DFT results

Crystal & Space group & Case & Method & Remark & Result \\
\hline
stannite Cu$_{2}$ZnSiS$_{4}$ & - & F replacing S (F$_{\mathrm{S}}$) & r2SCAN with HSE06 band edges & - & (+1/-1) charge transition level above the VBM 1.73 eV; (+1/-1) charge transition level below the CBM 0.81 eV \\
ZnBeSe2 & I-42d & interstitial H & DD-RSH-CAM & - & (+1/-1) charge transition level above the VBM 2.01 eV; (+1/-1) charge transition level below the CBM 2.04 eV \\
non-crystalline Al$_{40}$O$_{60}$ & - & Ta replacing Al (Ta$_{\mathrm{Al}}$), site-to-site average & hybrid DFT (HSE06) & this method failed its lab check; a learned potential made the glass & (+1/-1) charge transition level above the VBM 4.38 eV; (+1/-1) charge transition level below the CBM 1.08 eV \\
Ca2Al2O5 & Ima2 & Li on Ca's site & DD-RSH-CAM & further charges may be stable & (+1/0) charge transition level above the VBM 1.58 eV; (+1/0) charge transition level below the CBM 5.56 eV; (0/-1) charge transition level above the VBM 1.82 eV; (0/-1) charge transition level below the CBM 5.32 eV \\